BaZn2GaAl (space group I4mm) by r2SCAN → unscreened Drude plasma frequency ħω_p 5.40 eV, energy of the lowest plasmon mode 11.38 eV, solar-weighted absorptance of an optically thick sample 40 %, luminous transmittance of a 10 nm thick film 23 %, spectral width of the indefinite-permittivity range 0.00 eV, average interband dielectric loss factor ε″ over the 800–2500 nm band 21
niobium molybdenum oxide (Nb9MoO25) (space group C2), (0 0 1) surface plane, terminated by O over NbO and O by r2SCAN+U → electron work function 4.45 eV
potassium barium zirconium arsenide (K5BaZrAs4) (space group Cc) by r2SCAN+rVV10 → saturation magnetic polarisation Js 0.030 T, spin polarisation at the Fermi level -96 %
zinc oxide (ZnO) (space group R3m) by r2SCAN → maximum Pockels coefficient r_max 4.18 pm/V, maximum electro-optic figure of merit n³r 39.2 pm/V, maximum electro-optic figure of merit n³r/ε (ε along the field) 4.12 pm/V
FrCsAgTlCl6 (space group F-43m) by HSE06 → calculated VBM–CBM gap 0.78 eV
ZrSi5N8 (space group I-4) by PBEsol → E_f -1.12 eV per atom
HgZn3STe3 (space group P3m1), +2.4% biaxial strain in the (10-10) plane by PBEsol → min. optical phonon freq. at Γ (imag. as negative) 23.76 1/cm
ordered Cd0.5Zn0.5Te (space group P-4m2) by r2SCAN+rVV10 → 300 K volume 31.44 Å³/atom, mass density at 300 K 5.72 g/cm^3, B_static 47 GPa, bulk modulus B at 0 K 46 GPa
potassium lithium thallium antimonide (K2LiTlSb2) (space group Ibam) by r2SCAN+rVV10 → C_abs/V of a small sphere in water (400–700 nm) 14 μm²/μm³, C_abs/V of a small sphere in water (700–1350 nm) 3.6 μm²/μm³
copper nickel rhodium fluoride (CuNiRhF6) (space group P4_2nm) by r2SCAN+U → nearest-neighbour bond length d(Ni–F) 1.99 Å, nearest-neighbour bond length d(Rh–F) 2.02 Å, nearest-neighbour bond length d(Cu–F) 2.04 Å
amorphous Ge38Sb23Se39 (at.%) by r2SCAN+rVV10 (remark: a learned potential made the glass; this method failed its lab check; its conductivities tend to be low) → 100 K thermal conductivity by the Allen-Feldman (AF) method 0.161 W m⁻¹ K⁻¹, 150 K thermal conductivity by the Allen-Feldman (AF) method 0.170 W m⁻¹ K⁻¹, 200 K thermal conductivity by the Allen-Feldman (AF) method 0.174 W m⁻¹ K⁻¹, 250 K thermal conductivity by the Allen-Feldman (AF) method 0.176 W m⁻¹ K⁻¹, 400 K thermal conductivity by the Allen-Feldman (AF) method 0.178 W m⁻¹ K⁻¹, 500 K thermal conductivity by the Allen-Feldman (AF) method 0.178 W m⁻¹ K⁻¹
Pb2ClF5 (space group I4mm) by HSE06 → calculated VBM–CBM gap 3.34 eV
strontium lead titanium oxide (SrPbTi2O6) (space group Amm2) by r2SCAN → E_f -2.99 eV per atom
CrPd4Pt3 (space group Immm) by r2SCAN → shear modulus G 65.9 GPa, Young's modulus 179 GPa, transverse contraction ratio 0.36, mass density 14.8 g/cm^3, bulk modulus under hydrostatic loading 208 GPa, universal anisotropy factor AU 0.60
zirconium sulfide (ZrS2) (space group Fd-3m) by PBEsol → volume per atom 22.8 Å³/atom
Mg8Ir2Ga (space group C2/m) by r2SCAN (remark: metallic, and in good metals electrons carry most of the heat) → Pugh's ductility index (B/G) 2.34, longitudinal sound velocity 4.35 km/s, vt 2.27 km/s, mean acoustic wave velocity 2.54 km/s, Debye temperature (ΘD) 287 K, glass limit of κ_lat 0.71 W m⁻¹ K⁻¹